First-principles data

With SevenNet-l3i5 (machine-learned potential), we obtain for Al1 Mn1 (Pm-3m) a unit cell volume (2 atoms) of 25.61 Å³.

Calculations on ordered Ta0.5Nb0.5C (Pmma) with PET-OMat-S (machine-learned potential) yield a unit cell volume of 90.47 Å³ and a number of atoms in the cell of 8.

With MACE-MPA-0+D3(BJ) (machine-learned potential), we obtain for Lu2SeO5 (Aem2) a unit cell volume (64 atoms) of 860.8 Å³.

Calculations on YPtAl (P-62m) with DFT (PBEsol) yield a unit cell volume of 173.4 Å³ and a number of atoms in the cell of 9.

Calculations on Cu1 Mo2 Ni1 (Pmm2) with PET-OMat-S (machine-learned potential) yield a unit cell volume (Z = 1) of 53.87 Å³.

With DFT (r2SCAN), we obtain for Sc4IrGa12 (Im-3m) a unit cell volume (34 atoms) of 576.0 Å³.

With SevenNet-l3i5 (machine-learned potential), we obtain for marcasite-type RuSb2 a unit cell volume of 131.2 Å³ and a number of atoms in the cell of 6.

With MACE-MPA-0 (machine-learned potential), we obtain for Al1 O3 Y1 (Cc) a unit cell volume (20 atoms) of 305.8 Å³ and a volume per atom of 15.29 Å³.

With DFT (PBEsol), we obtain for B2 TiRu a unit cell volume of 28.28 Å³, a number of formula units Z of 1 and a volume per atom of 14.14 Å³.

Calculations on Rh2Pd3Bi4 (Cmcm) with r²SCAN+rVV10 yield a unit cell volume (72 atoms) of 1473 Å³.

With DFT (PBEsol), we obtain for Cs1 N2 V1 (Fd-3m) a unit cell volume (Z = 8) of 567.8 Å³.

With DFT (r2SCAN), we obtain for Al1 Co2 Tb2 (Immm) a unit cell volume (10 atoms) of 187.7 Å³.